We ran r2SCAN on Ti2Mn3Ga in P6_3/mmc, no. 194 and found that its D_calc is 6.26 g/cc, its cohesive energy per atom is 3.88 eV per atom and its electronic DOS g(EF) is 0.81 per eV per atom.
When Cs2KMoI6 in Fm-3m, no. 225 is calculated with HSE06, the D_calc is 4.100 g/cc, the average nearest-neighbor distance is 3.175 angstrom, the lattice parameter a is 12.35 angstrom and the d_avg (I site to first-shell neighbours) is 2.804 angstrom.
We ran r2SCAN on RbSbO3 in P-31c and found that its D_calc is 5.09 g/cc, its ΔE vs. competing phases is -46 meV per atom and its cohesive energy per atom is 4.10 eV per atom.
When LiBiSe2 in I4_1/amd, no. 141 is calculated with r2SCAN+rVV10, the D_calc is 6.45 g/cc, the ΔE vs. competing phases is 27 meV per atom and the cohesive energy per atom is 3.19 eV per atom.
We ran r2SCAN on La2Co5B4 in Fmmm, no. 69 and found that its D_calc is 7.73 g/cc.
When LiCu2Mn5Te8 in P-4m2, no. 115 is calculated with r2SCAN, the D_calc is 5.05 g/cc, the ΔE vs. competing phases is 77 meV per atom, the cohesive energy per atom is 3.17 eV per atom and the electronic DOS g(EF) is 0.43 per eV per atom.
We ran r2SCAN on Ti3Mo4 in I4/mmm, no. 139 and found that its D_calc is 7.834 g/cc, its average nearest-neighbor distance is 2.703 angstrom, its lattice parameter a is 3.141 angstrom, its c is 22.66 angstrom and its average of the 8 shortest interatomic distances from the Ti site is 2.801 angstrom.
We ran r2SCAN+rVV10 on amorphous Sn23.3Ga9.7Zn2.9O64.1 (remark: a learned potential made the glass) and found that its material density is 6.238 g/cc, its E-modulus is 131.213 GPa, its average cation CN is 5.475, its bond length averaged over all bonds is 2.024 angstrom and its formation energy per atom is -1.800 eV per atom.
When CdI2-type palladium ditelluride is calculated with r2SCAN+rVV10, the D_calc is 8.18 g/cc, the ΔE vs. competing phases is -52 meV per atom, the cohesive energy per atom is 3.50 eV per atom and the electronic DOS g(EF) is 0.47 per eV per atom. In the lab, PdTe2 (P-3m1) shows a density of 8.29 g/cm³ (CdI2 type, polycrystal).
We ran r2SCAN on HfZnAsN in R-3m, no. 166 and found that its D_calc is 8.80 g/cc and its cohesive energy per atom is 4.87 eV per atom.
When PbBi5O7(NO3)4F in P1, no. 1 is calculated with optB86b-vdW, the D_calc is 6.97 g/cc and the ΔE vs. competing phases is 34 meV per atom.
When amorphous Si35.1Ba8.2O13N43.6 is calculated with r2SCAN+rVV10 (remark: a learned potential made the glass), the material density is 3.61 g/cc.
When GeBiSe3 in P-31m is calculated with r2SCAN+D3(BJ), the D_calc is 6.153 g/cc, the average nearest-neighbor distance is 2.490 angstrom, the lattice parameter a is 6.864 angstrom, the c is 6.859 angstrom and the mean nearest-neighbour distance of Se is 2.369 angstrom.
We ran r2SCAN on Sc2PdGe in P21/m and found that its D_calc is 5.82 g/cc, its ΔE vs. competing phases is 13 meV per atom and its electronic DOS g(EF) is 0.18 per eV per atom.
When amorphous Hf22.1La13.5O64.4 is calculated with r2SCAN+rVV10 (remark: a learned potential made the glass), the material density is 8.075 g/cc, the E-modulus is 109.067 GPa, the average cation CN is 6.464, the bond length averaged over all bonds is 2.261 angstrom and the formation energy per atom is -3.756 eV per atom.
When Co2Zn2AlSn in Amm2, no. 38 is calculated with r2SCAN, the D_calc is 6.992 g/cc, the average nearest-neighbor distance is 2.443 angstrom, the lattice parameter a is 4.253 angstrom, the b lattice parameter is 5.358 angstrom, the c is 8.220 angstrom and the average of the 6 shortest interatomic distances from the Al site is 2.529 angstrom.
We ran r2SCAN on Ba2YTaO6 in I4/m and found that its D_calc is 7.04 g/cc, its ΔE vs. competing phases is -86 meV per atom and its cohesive energy per atom is 6.78 eV per atom.
We ran r2SCAN on Sr2GeO3 in Pnma, no. 62 and found that its D_calc is 4.89 g/cc and its cohesive energy per atom is 5.23 eV per atom.
We ran HSE06 on Li2ZnSiSe4 in I-4 and found that its D_calc is 3.846 g/cc, its average nearest-neighbor distance is 2.373 angstrom, its lattice parameter a is 5.858 angstrom, its c is 10.65 angstrom and its average of the 4 shortest interatomic distances from the Zn site is 2.468 angstrom.
We ran r2SCAN+rVV10 on CdTe (cadmium telluride) in P4_2/mnm, no. 136 and found that its D_calc is 5.46 g/cc, its ΔE vs. competing phases is 55 meV per atom and its cohesive energy per atom is 2.36 eV per atom. In experiments on CdTe (F-43m), the density is 5.85 g/cm³ (300 K) and the cohesive energy is 97 kcal/mol.
We ran r2SCAN+rVV10 on BiAuO(SO4) in P-1 and found that its D_calc is 7.19 g/cc, its ΔE vs. competing phases is 98 meV per atom and its cohesive energy per atom is 4.13 eV per atom.
When Sc2RuGa in Fm-3m is calculated with r2SCAN, the D_calc is 6.23 g/cc, the ΔE vs. competing phases is 64 meV per atom, the cohesive energy per atom is 4.94 eV per atom and the electronic DOS g(EF) is 0.47 per eV per atom.
When Zr10Al6O in P-31m, no. 162 is calculated with r2SCAN, the D_calc is 5.49 g/cc, the ΔE vs. competing phases is 42 meV per atom, the cohesive energy per atom is 5.51 eV per atom and the electronic DOS g(EF) is 0.83 per eV per atom.
We ran r2SCAN+rVV10 on amorphous Zr50Hf42La8 oxide (remark: a learned potential made the glass) and found that its material density is 7.22 g/cc.